First-principles data

BaMgSi [P4/nmm]
functional: GGA-PBEsol
remark: doubtful
cell volume: 166.4 Å³
number of atoms in the cell: 6

NiCo4Fe2 [C2/m]
functional: MEAM (force field)
cell volume (14 atoms): 158.6 Å³

SnZr3 [Pm-3m]
functional: r²SCAN
cell volume: 89.20 Å³
number of atoms in the cell: 4
volume per atom: 22.30 Å³

InSn [C2/m]
functional: GGA-PBEsol
cell volume: 104.4 Å³
number of atoms in the cell: 4
volume per atom: 26.11 Å³

TiC [P63mc]
functional: r²SCAN
cell volume: 95.25 Å³
number of formula units Z: 4

Zn6NSbBi2 [Fm-3m]
functional: r²SCAN
cell volume: 816.9 Å³
number of formula units Z: 4

Mg2Sn [I4/mmm]
functional: GGA-PBE
cell volume (6 atoms): 143.6 Å³

Ba2Sr4Bi3O2 [I4/mmm]
functional: GGA-PBEsol
cell volume: 699.5 Å³
number of atoms in the cell: 22

CuPdPSeS [Cmc2_1]
functional: BEEF-vdW
cell volume: 372.5 Å³
number of formula units Z: 4
volume per atom: 18.63 Å³

Pt5Co2Fe [Amm2]
functional: GGA-PBEsol
cell volume (Z = 2): 218.7 Å³

Cu2MnSn [Cmcm]
functional: MACE-MPA-0 (machine-learned potential)
cell volume (Z = 4): 241.8 Å³

Pd5YSe [P4/mmm]
functional: GGA-PBEsol
cell volume (Z = 1): 117.6 Å³
volume per atom: 16.79 Å³

AlB2-type titanium diboride
functional: r²SCAN
cell volume: 25.59 Å³
number of atoms in the cell: 3

AlSb2Se2Cl4 [P-1]
functional: r2SCAN+rVV10
cell volume: 2043 Å³
number of formula units Z: 8

Sn2Ba3Sb2 [C2/m]
functional: r2SCAN+rVV10
cell volume: 528.2 Å³
number of formula units Z: 2

Mo5B2Si [I4/mcm]
functional: GGA-PBEsol
cell volume: 397.2 Å³
number of atoms in the cell: 32

La6Si2BiTe3 [C2/m]
functional: r2SCAN+rVV10
cell volume (Z = 2): 800.4 Å³

Ge2TeSe4S2 [Cm]
functional: r2SCAN+rVV10
cell volume: 426.8 Å³
number of formula units Z: 2

ordered Mg0.125Zn0.875O [P3m1]
functional: r²SCAN
cell volume: 189.4 Å³
number of atoms in the cell: 16
volume per atom: 11.84 Å³

AgSiAs [R3m]
functional: r2SCAN+rVV10
cell volume (hexagonal axes, 9 atoms): 204.1 Å³
volume per atom: 22.68 Å³

Ta6Mg7O15 [Pm-3n]
functional: r²SCAN
cell volume: 615.4 Å³
number of formula units Z: 2
volume per atom: 10.99 Å³

Sn8Nb7O28P [Cm]
functional: r2SCANh
cell volume (88 atoms): 1239 Å³

Fr2Ga2P2O [C2/m]
functional: PET-MAD-S 1.6 (machine-learned potential)
cell volume (Z = 2): 368.4 Å³
volume per atom: 26.31 Å³

Mg5S4Te [R3m]
functional: LDA
cell volume (hexagonal axes): 728.0 Å³
number of atoms in the cell: 30
volume per atom: 24.27 Å³